Calculated properties

Q: What does HSE06 + spin-orbit coupling give for chalcopyrite MgSb2Sn?
A: The thermoelectric power of the undoped crystal at 600 K is -355 μV/K and the thermoelectric power of the undoped crystal at 900 K is -182 μV/K.

Task: estimate the r2SCAN + spin-orbit coupling result for orthorhombic AlBa3Sb3 in Cmce, No. 64 (remark: The undoped crystal's own electrons and holes change the coefficient by 10 μV/K or more up to 10¹⁸ per cm³ at 600 K and up to 10¹⁹ at 900 K, and the second set's often at heavier doping and lower temperature too. Those values hang on the gap, and on giving electrons and holes the same relaxation time. r2SCAN usually makes a gap too narrow. HSE06 gives these bands a gap of 0.80 eV).
Answer: intrinsic Scc(600 K) -43 μV/K and intrinsic Scc(900 K) -95 μV/K